DFT results

baddeleyite-type HfO2, Al–Ba defect pair (Al_Hf–Ba_Hf) by HSE (remark: the host may rearrange around Al_Hf–Ba_Hf(0); the host may rearrange around Ba_Hf(0)) -> binding energy for Al_Hf^0 + Ba_Hf^0 → (Al_Hf–Ba_Hf)^0 (energy cost of separating the pair) 2.05 eV
InGaZnO4 in P2/m, Hf on In's site next to a vacancy of Ga, an ordered alloy by HSE (remark: Hf_In–v_Ga can rearrange into a lower defect; v_Ga(-2) can rearrange into a lower defect; v_Ga can rearrange into a lower defect) -> binding energy for Hf_In^+ + v_Ga^2- → (Hf_In–v_Ga)^- (energy cost of separating the pair) 0.90 eV
anatase TiO2 in I41/amd, F on O's site next to N on O's site by HSE (remark: F_O–N_O(+6) has rearranged away from the named sites; F_O–N_O(+6) may not be converged) -> binding energy for EF at midgap (energy cost of separating the pair) -0.17 eV
quartz (SiO2) in P3221, vacancy–H defect pair (v_O–H_i) by r²SCAN (remark: v_O–H_i(+3) is lower with its parts further apart; v_O–H_i(+3) may not be converged) -> binding energy for v_O^2+ + H_i^+ → (v_O–H_i)^3+ (energy cost of separating the pair) -1.65 eV
Si, C–Sn defect pair (C_Si–Sn_Si) by HSE -> binding energy for C_Si^0 + Sn_Si^0 → (C_Si–Sn_Si)^0 (energy cost of separating the pair) 0.32 eV
monoclinic ZrO2 in P21/c, Ca–F defect pair (Ca_Zr–F_O) by HSE -> binding energy for EF at midgap (energy cost of separating the pair) 0.87 eV, binding energy for EF at the CBM (energy cost of separating the pair) 0.74 eV
sapphire (Al2O3), Si–vacancy defect pair (Si_Al–v_Al) by HSE (remark: Si_Al–v_Al(+3) can rearrange into a lower defect; the host may rearrange around Si_Al–v_Al(+3); Si_Al–v_Al can rearrange into a lower defect; v_Al(+3) can rearrange into a lower defect; the host may rearrange around v_Al(+3); v_Al can rearrange into a lower defect) -> binding energy for EF at the VBM (energy cost of separating the pair) -0.43 eV
beta-Ga2O3 in C2/m, vacancy of Ga next to interstitial H by HSE (remark: v_Ga–H_i can rearrange into a lower defect; v_Ga can rearrange into a lower defect) -> binding energy for v_Ga^3- + H_i^+ → (v_Ga–H_i)^2- (energy cost of separating the pair) 2.30 eV
bixbyite In2O3 in Ia-3, Hf–Zr defect pair (Hf_In–Zr_In) by HSE -> binding energy for Hf_In^+ + Zr_In^+ → (Hf_In–Zr_In)^2+ (energy cost of separating the pair) -0.28 eV
zinc-blende CdTe in F-43m, Ag on Cd's site next to a vacancy of Cd by r²SCAN (remark: Ag_Cd–v_Cd can rearrange into a lower defect) -> binding energy for Ag_Cd^- + v_Cd^0 → (Ag_Cd–v_Cd)^- (energy cost of separating the pair) 0.28 eV, binding energy for Ag_Cd^- + v_Cd^- → (Ag_Cd–v_Cd)^2- (energy cost of separating the pair) -0.07 eV
ZnO, Li–H defect pair (Li_Zn–H_i) by HSE (remark: Li_Zn probably holds its hole too weakly here) -> binding energy for EF at midgap (energy cost of separating the pair) 1.15 eV, binding energy for EF at the CBM (energy cost of separating the pair) 1.15 eV
AlN, C–Zn defect pair (C_N–Zn_Al) by HSE -> binding energy for C_N^0 + Zn_Al^0 → (C_N–Zn_Al)^0 (energy cost of separating the pair) 1.13 eV, binding energy for C_N^0 + Zn_Al^- → (C_N–Zn_Al)^- (energy cost of separating the pair) 0.56 eV, binding energy for C_N^- + Zn_Al^- → (C_N–Zn_Al)^2- (energy cost of separating the pair) -0.70 eV
α-quartz GeO2 in P3121, Al on Ge's site next to F on O's site by r²SCAN -> binding energy for Al_Ge^0 + F_O^+ → (Al_Ge–F_O)^+ (energy cost of separating the pair) 0.67 eV, binding energy for Al_Ge^- + F_O^+ → (Al_Ge–F_O)^0 (energy cost of separating the pair) 1.47 eV